| compound | space group | method | remark | result |
|---|---|---|---|---|
| YB$_{4}$ | P4/mbm | r2SCAN + spin-orbit coupling | The undoped crystal's own electrons and holes change the coefficient by 10 μV/K or more up to 10²¹ per cm³ at 300 K, up to 10²¹ at 600 K and up to 10²¹ at 900 K, and the second set's often at heavier doping and lower temperature too. Those values hang on the overlap, and on giving electrons and holes the same relaxation time. r2SCAN can close a real gap. HSE06 gives these bands no gap | thermopower S (undoped, T = 300 K) 2 μV K⁻¹; thermopower S (undoped, T = 600 K) 2 μV K⁻¹; thermopower S (undoped, T = 900 K) 2 μV K⁻¹ |
| Y$_{4}$MgSe$_{7}$ | Cm | HSE06 + spin-orbit coupling | - | thermopower S (undoped, T = 600 K) -35 μV K⁻¹; thermopower S (undoped, T = 900 K) -55 μV K⁻¹ |
| Y$_{2}$CdGe$_{2}$ | P4/mbm | HSE06 + spin-orbit coupling | - | Seebeck tensor component S$_{aa}$ at 300 K without doping 5 μV K⁻¹; Seebeck tensor component S$_{aa}$ at 600 K without doping 12 μV K⁻¹; Seebeck tensor component S$_{aa}$ at 900 K without doping 21 μV K⁻¹; undoped c-axis Seebeck coefficient at 300 K -9 μV K⁻¹; undoped c-axis Seebeck coefficient at 600 K -15 μV K⁻¹; undoped c-axis Seebeck coefficient at 900 K -19 μV K⁻¹ |
| Cu2ZnTiS4 | I-42m, no. 121 | HSE06 + spin-orbit coupling | - | Seebeck tensor component S$_{aa}$ at 900 K without doping -246 μV K⁻¹; undoped c-axis Seebeck coefficient at 900 K 63 μV K⁻¹ |
| Cd$_{2}$Si$_{2}$AsP$_{3}$ | C2 | HSE06 + spin-orbit coupling | - | thermopower S (undoped, T = 900 K) -346 μV K⁻¹ |
| Sr5Ca3Si4 | Pm | HSE06 + spin-orbit coupling | - | thermopower S (undoped, T = 600 K) -364 μV K⁻¹; thermopower S (undoped, T = 900 K) -309 μV K⁻¹ |
| Ag$_{2}$GeO$_{3}$ | P2$_{1}$2$_{1}$2$_{1}$ | r2SCAN + spin-orbit coupling | The undoped crystal's own electrons and holes change the coefficient by 10 μV/K or more up to 10¹⁹ per cm³ at 600 K and up to 10²⁰ at 900 K, and the second set's often at heavier doping and lower temperature too. Those values, of which some even have their sign reversed, hang on the gap, and on giving electrons and holes the same relaxation time. r2SCAN usually makes a gap too narrow. HSE06 gives these bands a gap of 1.29 eV | thermopower S (undoped, T = 300 K) -401 μV K⁻¹; thermopower S (undoped, T = 600 K) -299 μV K⁻¹; thermopower S (undoped, T = 900 K) -243 μV K⁻¹ |
| TaSb$_{2}$ | C2/m | r2SCAN + spin-orbit coupling | The undoped crystal's own electrons and holes change the coefficient by 10 μV/K or more up to 10²⁰ per cm³ at 300 K, up to 10²¹ at 600 K and up to 10²¹ at 900 K, and the second set's often at heavier doping and lower temperature too. Those values, of which some even have their sign reversed, hang on the overlap, and on giving electrons and holes the same relaxation time. HSE06 gives these bands no gap | thermopower S (undoped, T = 300 K) -12 μV K⁻¹; thermopower S (undoped, T = 600 K) -23 μV K⁻¹; thermopower S (undoped, T = 900 K) -26 μV K⁻¹ |
| HgCdTeS | R3m | HSE06 + spin-orbit coupling | - | thermopower S (undoped, T = 900 K) -26 μV K⁻¹ |
| PbFCl-type NdSeF | - | r2SCAN + spin-orbit coupling | - | Seebeck tensor component S$_{aa}$ at 600 K without doping -106 μV K⁻¹; Seebeck tensor component S$_{aa}$ at 900 K without doping -158 μV K⁻¹; undoped c-axis Seebeck coefficient at 600 K -910 μV K⁻¹; undoped c-axis Seebeck coefficient at 900 K -575 μV K⁻¹ |
| Ba$_{2}$GeAs$_{2}$ | P2$_{1}$/c | HSE06 + spin-orbit coupling | - | thermoelectric power of the undoped crystal along its lowest-resistivity direction at 600 K -512 μV K⁻¹; thermoelectric power of the undoped crystal along its lowest-resistivity direction at 900 K -340 μV K⁻¹; thermoelectric power of the undoped crystal along its second-best conducting axis at 600 K -614 μV K⁻¹; thermoelectric power of the undoped crystal along its second-best conducting axis at 900 K -518 μV K⁻¹; intrinsic Seebeck coefficient along the least conductive principal axis at 600 K 660 μV K⁻¹; intrinsic Seebeck coefficient along the least conductive principal axis at 900 K 445 μV K⁻¹ |
| AuGeAs | C2 | HSE06 + spin-orbit coupling | - | intrinsic Seebeck coefficient along the least conductive principal axis at 300 K -634 μV K⁻¹; intrinsic Seebeck coefficient along the least conductive principal axis at 600 K -335 μV K⁻¹; intrinsic Seebeck coefficient along the least conductive principal axis at 900 K -198 μV K⁻¹ |